Simulation summary

Within revTPSS, cubic ordered Ga0.25Al0.75 in Pm-3m, #221 is found to have a unit-cell volume (4 atoms) of 64.96 Å³.

Within r2SCAN+rVV10, trigonal Li2BaO2 in P-3m1, #164 is found to have a unit cell volume (Z = 1) of 68.05 Å³.

Within r2SCAN+SOC, tetragonal Ba2Au3Sn4As in P-4m2, #115 is found to have a unit cell volume (10 atoms) of 265.1 Å³.

tetragonal CdCoS2 in P-4m2, #115 was studied in rev-vdW-DF2 (remark: not the ground state; doubtful: it relaxed to a cell whose proportions differ from the given one's by over 8%), where its unit cell volume (4 atoms) equals 81.19 Å³ and its volume per atom equals 20.30 Å³.

Within DFT-r2SCAN, tetragonal SrCuSn2Ge in I4mm, #107 is found to have a conventional cell volume (Z = 2) of 237.2 Å³.

Within DFT-HSE06, tetragonal K2HgGeSe4 in I-42m, #121 is found to have a unit cell volume (Z = 2) of 457.1 Å³.

orthorhombic Li2B2S5 in Cmcm, #63 was studied in DFT-r2SCAN, where its unit-cell volume equals 713.9 Å³ and its number of atoms in the cell equals 36.

Within r2SCAN+rVV10, orthorhombic CdGeN2 in Pna21, #33 is found to have a unit cell volume (16 atoms) of 208.8 Å³.

UCoAl in P-62m was studied in SevenNet-l3i5 (machine-learned potential), where its unit-cell volume (9 atoms) equals 149.6 Å³.

orthorhombic ScZr2N2 in Immm, #71 was studied in DFT-r2SCAN, where its volume of the conventional unit cell equals 145.1 Å³, its number of atoms in the cell equals 10 and its volume per atom equals 14.51 Å³.

monoclinic BaCaAu2Sb2 in C2/m, #12 was studied in DFT-PBEsol, where its conventional cell volume (12 atoms) equals 324.3 Å³.

orthorhombic PbGe9 in Imm2, #44 was studied in GFN1-xTB (tight binding), where its unit cell volume equals 514.6 Å³, its number of atoms in the cell equals 20 and its volume per atom equals 25.73 Å³.